DFT results

Q: What does r²SCAN+rVV10 give for P6$_{3}$/mmc Al$_{5}$C$_{3}$N (0001) covered by Fm$\bar{3}$m Pb (110) (remark: this method failed a lab check: work of separation)?
A: The ideal work of separation is 0.475 J m⁻².

Task: estimate the r²SCAN+rVV10 result for P$\bar{4}$m2 Ga$_{2}$AsP (112) [zincblende (110)] covered by P$\bar{4}$m2 AlInP$_{2}$ (100) [zincblende (110)], fit 4.
Answer: work of separation W$_{sep}$ 2.07 J m⁻², minimum film–substrate interatomic distance 2.35 Å and dipole at the interface 0.01 eV

Q: What does r²SCAN+rVV10 give for I4/mcm Ta$_{2}$B (001) covered by Fm$\bar{3}$m VN (100)?
A: The ideal work of separation is 4.17 J m⁻², the shortest distance across the interface is 2.10 Å and the junction contact potential is -1.23 eV.

Q: What does r²SCAN+rVV10 give for Cmc2$_{1}$ Zn$_{2}$PN$_{3}$ (100) covered by Pca2$_{1}$ ZrO$_{2}$ (210)?
A: The ideal work of separation is 1.90 J m⁻², the shortest distance across the interface is 1.94 Å and the interfacial dipole energy is -0.39 eV.